Simulation summary

compound; symmetry; functional; result
Zr4CN; #109; DFT (r2SCAN); "Im ε_inter at ħω = 3 eV 10; Im ε_inter at ħω = 5 eV 9.1"
KIrPtGe2; #119; DFT (r2SCAN); "Im ε_inter at ħω = 3 eV 12; Im ε_inter at ħω = 5 eV 5.3"
La2Pt8As; #38; DFT (r2SCAN); "Im ε_inter at ħω = 0.5 eV 73; Im ε_inter at ħω = 0.75 eV 49; Im ε_inter at ħω = 1 eV 43; Im ε_inter at ħω = 1.25 eV 38; Im ε_inter at ħω = 1.5 eV 33; Im ε_inter at ħω = 2 eV 22"
WCrIr6; P4/mmm; DFT (r2SCAN); "Im ε_inter at ħω = 0.5 eV 89; Im ε_inter at ħω = 0.75 eV 54; Im ε_inter at ħω = 1 eV 41; Im ε_inter at ħω = 1.25 eV 42; Im ε_inter at ħω = 1.5 eV 34; Im ε_inter at ħω = 2 eV 39"
Sr2LaZn2; #127; DFT (r2SCAN); "Im ε_inter at ħω = 3 eV 5.9; Im ε_inter at ħω = 5 eV 4.1"
tin ditelluride; #166; r2SCAN+rVV10; "Im ε_inter at ħω = 3 eV 11; Im ε_inter at ħω = 5 eV 7.5"
MgTiTa; #129; DFT (r2SCAN); "Im ε_inter at ħω = 0.5 eV 37; Im ε_inter at ħω = 0.75 eV 65; Im ε_inter at ħω = 1 eV 56; Im ε_inter at ħω = 1.25 eV 39; Im ε_inter at ħω = 1.5 eV 35; Im ε_inter at ħω = 2 eV 17"
CaPd5P2; #71; DFT (r2SCAN); "Im ε_inter at ħω = 3 eV 8.8; Im ε_inter at ħω = 5 eV 6.2"
LaIr2Zn4; #136; DFT (r2SCAN); "Im ε_inter at ħω = 3 eV 15; Im ε_inter at ħω = 5 eV 7.3"
ordered Ta0.5Nb0.5Mo; #225; DFT (r2SCAN); "Im ε_inter at ħω = 0.5 eV 49; Im ε_inter at ħω = 0.75 eV 32; Im ε_inter at ħω = 1 eV 28; Im ε_inter at ħω = 1.25 eV 27; Im ε_inter at ħω = 1.5 eV 23; Im ε_inter at ħω = 2 eV 17"
ZnAl3; #166; DFT (r2SCAN); "Im ε_inter at ħω = 0.5 eV 179; Im ε_inter at ħω = 0.75 eV 107; Im ε_inter at ħω = 1 eV 60; Im ε_inter at ħω = 1.25 eV 40; Im ε_inter at ħω = 1.5 eV 35; Im ε_inter at ħω = 2 eV 31"
CaIn5; #71; DFT (r2SCAN); "Im ε_inter at ħω = 0.5 eV 129; Im ε_inter at ħω = 0.75 eV 95; Im ε_inter at ħω = 1 eV 83; Im ε_inter at ħω = 1.25 eV 57; Im ε_inter at ħω = 1.5 eV 39; Im ε_inter at ħω = 2 eV 17"
TiV2Mo5; I4/mmm; DFT (r2SCAN); "Im ε_inter at ħω = 0.5 eV 70; Im ε_inter at ħω = 0.75 eV 44; Im ε_inter at ħω = 1 eV 31; Im ε_inter at ħω = 1.25 eV 31; Im ε_inter at ħω = 1.5 eV 30; Im ε_inter at ħω = 2 eV 28"
ZrPd8Al2; #12; DFT (r2SCAN); "Im ε_inter at ħω = 3 eV 15; Im ε_inter at ħω = 5 eV 6.5"
Mg3Ni2Ag; P4/mmm; DFT (r2SCAN); "Im ε_inter at ħω = 0.5 eV 101; Im ε_inter at ħω = 0.75 eV 51; Im ε_inter at ħω = 1 eV 24; Im ε_inter at ħω = 1.25 eV 16; Im ε_inter at ħω = 1.5 eV 13; Im ε_inter at ħω = 2 eV 12"
Y3Au4Zn2; Amm2; DFT (r2SCAN); "Im ε_inter at ħω = 0.5 eV 94; Im ε_inter at ħω = 0.75 eV 44; Im ε_inter at ħω = 1 eV 32; Im ε_inter at ħω = 1.25 eV 21; Im ε_inter at ħω = 1.5 eV 16; Im ε_inter at ħω = 2 eV 16"
Mg2ZrZn3; P4/mmm; DFT (r2SCAN); "Im ε_inter at ħω = 3 eV 18; Im ε_inter at ħω = 5 eV 3.4"
Mg6Pt2Ag; #164; DFT (r2SCAN); "Im ε_inter at ħω = 0.5 eV 74; Im ε_inter at ħω = 0.75 eV 46; Im ε_inter at ħω = 1 eV 23; Im ε_inter at ħω = 1.25 eV 15; Im ε_inter at ħω = 1.5 eV 13; Im ε_inter at ħω = 2 eV 12"
Ni2ZnIn2; #164; DFT (r2SCAN); "Im ε_inter at ħω = 3 eV 14; Im ε_inter at ħω = 5 eV 8.3"
IrAg2Zn5; #139; DFT (r2SCAN); "Im ε_inter at ħω = 3 eV 12; Im ε_inter at ħω = 5 eV 6.8"
Ta3RhAl2C; #227; DFT (r2SCAN); "Im ε_inter at ħω = 0.5 eV 89; Im ε_inter at ħω = 0.75 eV 51; Im ε_inter at ħω = 1 eV 31; Im ε_inter at ħω = 1.25 eV 27; Im ε_inter at ħω = 1.5 eV 29; Im ε_inter at ħω = 2 eV 23"
V4O9; Pnma; r2SCAN+U; "Im ε_inter at ħω = 3 eV 1.2; Im ε_inter at ħω = 5 eV 6.3"
La4Co3Ga16; P4/mmm; DFT (r2SCAN); "Im ε_inter at ħω = 3 eV 20; Im ε_inter at ħω = 5 eV 8.0"
YRhBi; #189; DFT (r2SCAN); "Im ε_inter at ħω = 0.5 eV 28; Im ε_inter at ħω = 0.75 eV 35; Im ε_inter at ħω = 1 eV 18; Im ε_inter at ħω = 1.25 eV 20; Im ε_inter at ħω = 1.5 eV 19; Im ε_inter at ħω = 2 eV 13"
CaWB3; P21/m; DFT (r2SCAN); "Im ε_inter at ħω = 0.5 eV 38; Im ε_inter at ħω = 0.75 eV 39; Im ε_inter at ħω = 1 eV 27; Im ε_inter at ħω = 1.25 eV 18; Im ε_inter at ħω = 1.5 eV 19; Im ε_inter at ħω = 2 eV 18"
Y3Cu3Ga8; #12; DFT (r2SCAN); "Im ε_inter at ħω = 3 eV 18; Im ε_inter at ħω = 5 eV 8.0"
RhCu; #129; DFT (r2SCAN); "Im ε_inter at ħω = 0.5 eV 89; Im ε_inter at ħω = 0.75 eV 109; Im ε_inter at ħω = 1 eV 89; Im ε_inter at ħω = 1.25 eV 53; Im ε_inter at ħω = 1.5 eV 43; Im ε_inter at ħω = 2 eV 29"
YSc5Rh4; #123; DFT (r2SCAN); "Im ε_inter at ħω = 0.5 eV 109; Im ε_inter at ħω = 0.75 eV 60; Im ε_inter at ħω = 1 eV 37; Im ε_inter at ħω = 1.25 eV 22; Im ε_inter at ħω = 1.5 eV 15; Im ε_inter at ħω = 2 eV 11"
SrNi2RuGa4; R-3m; DFT (r2SCAN); "Im ε_inter at ħω = 3 eV 7.6; Im ε_inter at ħω = 5 eV 8.8"
RuB2; Pmmn; DFT (r2SCAN); "Im ε_inter at ħω = 0.5 eV 7.4; Im ε_inter at ħω = 0.75 eV 13; Im ε_inter at ħω = 1 eV 18; Im ε_inter at ħω = 1.25 eV 19; Im ε_inter at ħω = 1.5 eV 23; Im ε_inter at ħω = 2 eV 18"
SmCoSi2; #63; DFT (r2SCAN); "Im ε_inter at ħω = 3 eV 12; Im ε_inter at ħω = 5 eV 10"
HfPdAg; #12; DFT (r2SCAN); "Im ε_inter at ħω = 3 eV 13; Im ε_inter at ħω = 5 eV 13"